According to G0W0 from r2SCAN, before the exciton, monoclinic Cs3PO3S (#11) has a theoretical band gap by G0W0, before the exciton of 6.29 eV. At the G0W0 from r2SCAN, before the exciton level, cubic AgNa3Cl4 (#221) shows a theoretical band gap by G0W0, before the exciton of 4.26 eV. According to G0W0 from r2SCAN, before the exciton, AgAl3S5 (P1) has a theoretical band gap by G0W0, before the exciton of 4.29 eV. At the G0W0 from r2SCAN, before the exciton level, rhombohedral Y2O2BrCl (#160) shows a theoretical band gap by G0W0, before the exciton of 6.27 eV. At the G0W0 from r2SCAN, before the exciton level, monoclinic LiClO4·H2O (#15) shows a theoretical band gap by G0W0, before the exciton of 10.17 eV. At the G0W0 from r2SCAN, before the exciton level, rhombohedral CdRb4Cl6 (#167) shows a theoretical band gap by G0W0, before the exciton of 7.02 eV. At the G0W0 from r2SCAN, before the exciton level, CsInSiF6 (F-43m) shows a theoretical band gap by G0W0, before the exciton of 8.36 eV.